Computed values

With r2SCAN, we obtain for La2Rh4AsP3 (P-4m2) an average Bader volume per La atom of 19.8 Å^3, an average Bader volume per Rh atom of 17.2 Å^3, an average Bader volume per As atom of 15.9 Å^3 and an average Bader volume per P atom of 16.5 Å^3.

With r2SCAN, we obtain for CaBaGe2O6 (C2/c, No. 15) (spin polarization neglected) a calculated E_g^dir of 3.71 eV.

Calculations on a fluorine atom occupying an oxygen lattice site (F(O)) (site 4 of 6) in NbAlO4 (P2, No. 3) (1 of 24 replaced) with r2SCAN yield a cell spin magnetic moment of 1 μB.

Calculations on Na3Rb2Br5 (C2/m, No. 12) (-0.5% [001] uniaxial strain) with r2SCAN yield a calculated minimum direct band gap of 4.642 eV.